{"formula": "amorphous Si0.59Ba0.28Mg0.13O0.746N0.563", "xc": "r2SCAN+rVV10", "remark": "a learned potential made the glass", "density [g/cm³]": 3.85}
{"formula": "α-VAg3O4", "xc": "DFT (r2SCAN)", "density [g/cm³]": 6.30, "energy above competing phases [meV/atom]": -49, "cohesive energy [eV/atom]": 4.34}